K2Mg(H2P2O7)2·2H2O in P-1, at 300 K; DFT-r2SCAN; frequency below which phonons contribute 50% of κ_L 44 cm⁻¹
In2SiTe in I-42d, #122, at 300 K; r²SCAN+rVV10; frequency below which phonons contribute 50% of κ_L 34 cm⁻¹; frequency below which phonons contribute 90% of κ_L 73 cm⁻¹
WGd6O12 in R-3, #148, at 600 K; DFT-r2SCAN; frequency below which phonons contribute 50% of κ_L 49 cm⁻¹; frequency below which phonons contribute 90% of κ_L 168 cm⁻¹
ScMnY2S6 in P2_1/c, #14, at 600 K; DFT-r2SCAN; frequency below which phonons contribute 50% of κ_L 59 cm⁻¹; frequency below which phonons contribute 90% of κ_L 207 cm⁻¹
Ir3Ca5O12 in P-62m, #189, at 300 K; DFT-r2SCAN; frequency below which phonons contribute 50% of κ_L 88 cm⁻¹; frequency below which phonons contribute 90% of κ_L 211 cm⁻¹
In4MnMgS8 in R3m, #160, at 300 K; DFT-r2SCAN; frequency below which phonons contribute 50% of κ_L 31 cm⁻¹; frequency below which phonons contribute 90% of κ_L 74 cm⁻¹
FeCaF5 in P2_1/c, #14, at 300 K; r²SCAN+U; frequency below which phonons contribute 50% of κ_L 44 cm⁻¹; frequency below which phonons contribute 90% of κ_L 309 cm⁻¹
TiGeMoO6 in P-31c, #163, at 300 K; r²SCAN+U; frequency below which phonons contribute 50% of κ_L 90 cm⁻¹; frequency below which phonons contribute 90% of κ_L 228 cm⁻¹
Ba2ZnGe2OS6 in P-421m, at 300 K; DFT-r2SCAN; frequency below which phonons contribute 50% of κ_L 31 cm⁻¹; frequency below which phonons contribute 90% of κ_L 79 cm⁻¹
BaNaP3O9 in P2_12_12_1, #19, at 300 K; DFT-r2SCAN; frequency below which phonons contribute 50% of κ_L 36 cm⁻¹
ZnSr2O3 in Pnma, #62, at 300 K; DFT-r2SCAN; frequency below which phonons contribute 50% of κ_L 58 cm⁻¹; frequency below which phonons contribute 90% of κ_L 168 cm⁻¹
Ba2MgB2O6 in R-3m, #166, at 600 K; DFT-r2SCAN; frequency below which phonons contribute 50% of κ_L 87 cm⁻¹; frequency below which phonons contribute 90% of κ_L 299 cm⁻¹